DFT results

BaCd₃F₈ (Pm3̄m, no. 221)
functional: LDA
remark: doubtful: the cell and its end members may not have kept one structure
E_mix (ref. CdF₂ and BaF₂, both Fm3̄m): 66.67 meV per atom